First-principles data

At the r2SCAN with HSE06 band edges level, Si on Zn's site in Sr2ZnSi2O7 (P-421m) (remark: further charges may be stable) shows a zero-phonon line energy E_ZPL for capture of a hole by the defect with charge 0 of 4.34 eV, a lattice reorganization energy λ (h⁺ capture, initial q = 0) of 1.94 eV, a mean energy of the phonons coupled to hole capture by a centre of charge 0 of 65 meV, a lower bound to the Huang-Rhys S factor for hole capture at a centre in charge state 0 of 29.8, a classical energy barrier for hole capture by multiphonon emission at charge 0 of 0.75 eV and a photoluminescence peak energy for radiative recombination of a valence-band hole with the defect in charge state 0 of 2.41 eV. According to r2SCAN with HSE06 band edges, a Mg_Ca center in collinsite (Ca₂Mg(PO₄)₂·2H₂O) (remark: further charges may be stable) has a zero-phonon line for electron capture in charge state +1 of 6.16 eV, a relaxation energy for electron capture in charge state +1 of 1.41 eV, an average phonon energy ⟨ħω⟩ for electron trapping at a defect of charge +1 of 95 meV, a Huang–Rhys factor S (lower bound, electron capture, q = +1) of 14.8, a classical electron capture barrier ΔEb (initial charge +1) of 4.03 eV and a PL band maximum ħω_max for radiative capture of a CBM electron in charge state +1 of 4.76 eV. According to r2SCAN with HSE06 band edges, a v_Te center in ZnBaTe₂O₇ (Ama2, orthorhombic) (4b (0.25, 0.43, 0.25)) (remark: further charges may be stable) has a zero-phonon line for electron capture in charge state +1 of 1.94 eV, a relaxation energy for electron capture in charge state +1 of 1.07 eV, an average phonon energy ⟨ħω⟩ for electron trapping at a defect of charge +1 of 78 meV, a classical electron capture barrier ΔEb (initial charge +1) of 0.17 eV, a PL band maximum ħω_max for radiative capture of a CBM electron in charge state +1 of 0.87 eV and a PL FWHM (300 K, electron capture, initial charge +1) of 0.72 eV. At the r2SCAN with HSE06 band edges level, a N_O center in AgSrAsO₄ (Cmcm, orthorhombic) (8f site at (0, 0.25, 0.56)) shows a zero-phonon line energy E_ZPL for capture of a hole by the defect with charge -1 of 1.60 eV.